Simulation summary

Task: estimate the r2SCAN result for hexagonal LaSeF in P6̄m2 (evaluated at temperature T = 300 K).
Answer: ω at 50% κ_ph accumulation 78 cm-1 and ω at 90% κ_ph accumulation 124 cm-1

Q: What does r2SCAN+U give for rhombohedral CoSnF₆ in R3̄ (evaluated at temperature T = 600 K)?
A: The ω at 50% κ_ph accumulation is 59 cm-1 and the ω at 90% κ_ph accumulation is 162 cm-1.

Task: estimate the r2SCAN result for cubic CsC₁₀ in Im3̄ (evaluated at temperature T = 300 K).
Answer: ω at 50% κ_ph accumulation 42 cm-1 and ω at 90% κ_ph accumulation 75 cm-1

Task: estimate the r2SCAN result for alpha-NaAlO₂ (evaluated at temperature T = 300 K).
Answer: ω at 50% κ_ph accumulation 194 cm-1 and ω at 90% κ_ph accumulation 404 cm-1

Q: What does r2SCAN+U give for tetragonal MgMnInO₄ in P4₁22 (evaluated at temperature T = 300 K)?
A: The ω at 50% κ_ph accumulation is 55 cm-1 and the ω at 90% κ_ph accumulation is 118 cm-1.

Q: What does r2SCAN give for InF3 in R-3c (at 300 K)?
A: The ω at 50% κ_ph accumulation is 53 cm-1 and the ω at 90% κ_ph accumulation is 166 cm-1.

Task: estimate the r2SCAN+U+rVV10 result for hexagonal MoBr₃ in P6₃/mcm (evaluated at temperature T = 300 K).
Answer: ω at 50% κ_ph accumulation 39 cm-1 and ω at 90% κ_ph accumulation 209 cm-1

Q: What does r2SCAN+rVV10 give for rhombohedral Cu₃TaTe₃Se in R3m (evaluated at temperature T = 300 K)?
A: The ω at 50% κ_ph accumulation is 32 cm-1 and the ω at 90% κ_ph accumulation is 57 cm-1.

Task: estimate the r2SCAN result for tetragonal GdYV₂O₈ in I4̄m2 (evaluated at temperature T = 600 K).
Answer: ω at 50% κ_ph accumulation 68 cm-1 and ω at 90% κ_ph accumulation 265 cm-1

Q: What does r2SCAN give for ZnAl2SeS3 in P1 (at 600 K)?
A: The ω at 50% κ_ph accumulation is 47 cm-1 and the ω at 90% κ_ph accumulation is 83 cm-1.

Q: What does r2SCAN+U give for Nd2NiMnO6 in P21/c (at 300 K)?
A: The ω at 50% κ_ph accumulation is 56 cm-1 and the ω at 90% κ_ph accumulation is 190 cm-1.

Q: What does r2SCAN+rVV10 give for trigonal Ca₂SnSe₃ in P3̄m1 (evaluated at temperature T = 300 K)?
A: The ω at 50% κ_ph accumulation is 54 cm-1 and the ω at 90% κ_ph accumulation is 140 cm-1.

Q: What does r2SCAN+U give for tetragonal SrCo₂V₂O₈ in I4₁cd (evaluated at temperature T = 600 K)?
A: The ω at 50% κ_ph accumulation is 48 cm-1 and the ω at 90% κ_ph accumulation is 298 cm-1.

Task: estimate the r2SCAN result for hexagonal CsSmO₂ in P6₃/mmc (evaluated at temperature T = 300 K).
Answer: ω at 50% κ_ph accumulation 70 cm-1 and ω at 90% κ_ph accumulation 145 cm-1

Task: estimate the r2SCAN+rVV10 result for monoclinic ThTe₂I₂ in C2/m (evaluated at temperature T = 600 K).
Answer: ω at 50% κ_ph accumulation 19 cm-1 and ω at 90% κ_ph accumulation 53 cm-1

Q: What does r2SCAN give for trigonal Ag₂Sc₂TiS₆ in P3̄1m (evaluated at temperature T = 300 K)?
A: The ω at 50% κ_ph accumulation is 143 cm-1 and the ω at 90% κ_ph accumulation is 301 cm-1.

Task: estimate the r2SCAN+U result for NiSnF4 in P-1 (at 300 K).
Answer: ω at 50% κ_ph accumulation 52 cm-1 and ω at 90% κ_ph accumulation 294 cm-1

Task: estimate the r2SCAN result for olivine-type MgAl₂S₄ (evaluated at temperature T = 600 K).
Answer: ω at 50% κ_ph accumulation 73 cm-1 and ω at 90% κ_ph accumulation 203 cm-1

Task: estimate the r2SCAN result for alpha-quartz GeO₂ in P3₁21 (evaluated at temperature T = 600 K).
Answer: ω at 50% κ_ph accumulation 60 cm-1 and ω at 90% κ_ph accumulation 193 cm-1

Q: What does r2SCAN+U give for rhombohedral Mg₃Ni₅O₈ in R3̄m (evaluated at temperature T = 600 K)?
A: The ω at 50% κ_ph accumulation is 92 cm-1 and the ω at 90% κ_ph accumulation is 281 cm-1.

Q: What does r2SCAN give for trigonal CaGeSeO₆ in P312 (evaluated at temperature T = 300 K)?
A: The ω at 50% κ_ph accumulation is 100 cm-1 and the ω at 90% κ_ph accumulation is 218 cm-1.

Q: What does r2SCAN give for monoclinic YBiO₄ in P2₁/c (evaluated at temperature T = 600 K)?
A: The ω at 50% κ_ph accumulation is 52 cm-1 and the ω at 90% κ_ph accumulation is 260 cm-1.

Task: estimate the r2SCAN result for triclinic CeHf₇O₁₆ in P1̄ (evaluated at temperature T = 600 K).
Answer: ω at 50% κ_ph accumulation 60 cm-1 and ω at 90% κ_ph accumulation 223 cm-1

Task: estimate the r2SCAN result for Ge3SiO8 in P3221 (at 300 K).
Answer: ω at 50% κ_ph accumulation 49 cm-1 and ω at 90% κ_ph accumulation 145 cm-1

Q: What does r2SCAN give for tetragonal LaOF (evaluated at temperature T = 300 K)?
A: The ω at 50% κ_ph accumulation is 75 cm-1 and the ω at 90% κ_ph accumulation is 299 cm-1.

Task: estimate the r2SCAN result for trigonal KPtIO₆ in P312 (evaluated at temperature T = 600 K).
Answer: ω at 50% κ_ph accumulation 70 cm-1 and ω at 90% κ_ph accumulation 208 cm-1

Q: What does r2SCAN give for tetragonal ThNCl in P4/nmm (evaluated at temperature T = 300 K)?
A: The ω at 50% κ_ph accumulation is 84 cm-1 and the ω at 90% κ_ph accumulation is 431 cm-1.

Task: estimate the r2SCAN+rVV10 result for orthorhombic LaYSe₃ in Pnma (evaluated at temperature T = 600 K).
Answer: ω at 50% κ_ph accumulation 53 cm-1 and ω at 90% κ_ph accumulation 126 cm-1

Q: What does r2SCAN+U give for trigonal ZnCoTeO₆ in P3̄1c (evaluated at temperature T = 600 K)?
A: The ω at 50% κ_ph accumulation is 73 cm-1 and the ω at 90% κ_ph accumulation is 264 cm-1.

Task: estimate the r2SCAN+U result for orthorhombic MgFeF₄ in Cmmm (evaluated at temperature T = 300 K).
Answer: ω at 50% κ_ph accumulation 105 cm-1 and ω at 90% κ_ph accumulation 274 cm-1

Q: What does r2SCAN give for monoclinic Na₂Cu₂ZrS₄ in C2/m (evaluated at temperature T = 300 K)?
A: The ω at 50% κ_ph accumulation is 50 cm-1 and the ω at 90% κ_ph accumulation is 155 cm-1.